1. triclinic Pb2HfZrO6 [P1, #1], at 1.5 gigapascals: PBEsol lowest optical phonon at the zone centre (negative if imaginary) 23.29 cm⁻¹
2. SrNiPdAl5 [Imm2]: r²SCAN calculated band gap 0.00 eV
3. SrAgScS3 [P21/m], electrons: r²SCAN with spin–orbit coupling (remark: The undoped crystal's own electrons and holes change the coefficient by 10 μV/K or more up to 10¹⁸ per cm³ at 900 K, and the second set's often at heavier doping and lower temperature too. Those values hang on the gap, and on giving electrons and holes the same relaxation time. r2SCAN usually makes a gap too narrow. HSE06 gives these bands a gap of 1.61 eV) Seebeck coefficient at 300 K (doping 1e+18 per cm³) -451 μV/K, Seebeck coefficient at 300 K (doping 1e+19 per cm³) -258 μV/K, Seebeck coefficient at 300 K (doping 1e+20 per cm³) -97 μV/K, Seebeck coefficient at 300 K (doping 1e+21 per cm³) -20 μV/K
4. tetragonal Pt4Ni6LiAu [I4/mmm, #139]: TM (remark: doubtful: it includes the strain energy of another functional's geometry) energy of formation -0.07 eV/atom